crystal, symmetry, method, result
potassium chloride, "Cmcm, #63", MS0, cell volume V 310.5 Å³; number of formula units Z 4
As1 Ge1 Se1, "Pnna, #52", r2SCAN+D4, volume of the unit cell 622.8 Å³; number of atoms in the cell 24; volume per atom 25.95 Å³
Ag1 Ca1 Mg2 Si1, "I4mm, #107", SevenNet-0 (machine-learned potential), cell volume V (10 atoms) 226.7 Å³; volume per atom 22.67 Å³
sursassite (Mn2Al3Si3O11(OH)3), -, HSE, unit-cell volume 456.0 Å³; number of atoms in the cell 50